DFT results

PBE+D3(BJ) run on molybdenum mononitride [No. 139] finished: unit cell volume (Z = 4) = 91.66 Å³
r2SCAN meta-GGA run on LiPd₄ [No. 87] finished: unit cell volume = 144.3 Å³, number of atoms in the cell = 10
MACE-MPA-0 (machine-learned potential) run on PtNiGe [I-4m2] (remark: doubtful: it relaxed to a cell whose proportions differ from the given one's by over 8%) finished: unit cell volume = 91.83 Å³, number of formula units Z = 2, volume per atom = 15.31 Å³
DFT (PBEsol) run on wurtzite magnesium monosulfide [No. 186] finished: unit cell volume = 90.08 Å³, number of formula units Z = 2
r2SCAN meta-GGA run on La₃Mn₂Si₂H₄ [No. 139] finished: unit cell volume = 369.8 Å³, number of atoms in the cell = 22
r2SCANh run on Pt₇Sn₈ReS₈ [No. 1] finished: unit cell volume = 467.0 Å³, number of formula units Z = 1
MACE-MPA-0 (machine-learned potential) run on Sc₆BiO₁₂ [No. 148] finished: unit cell volume (hexagonal axes) = 698.0 Å³, number of formula units Z = 3
HSE06 hybrid DFT run on PrCuAsO [No. 129] finished: unit cell volume = 142.0 Å³, number of formula units Z = 2
r2SCAN meta-GGA run on potassium hexafluorotantalate(V) [No. 166] finished: unit cell volume (hexagonal axes, 24 atoms) = 398.4 Å³
PET-OMAD-S (machine-learned potential) run on GeS2 [P42/mnm] finished: unit cell volume (6 atoms) = 117.6 Å³, volume per atom = 19.60 Å³
DFT (PBEsol) run on GST225 [No. 8] finished: unit cell volume (Z = 2) = 535.8 Å³
r2SCAN+rVV10 run on RaYAgSe3 [Cmcm] finished: unit cell volume (Z = 4) = 662.2 Å³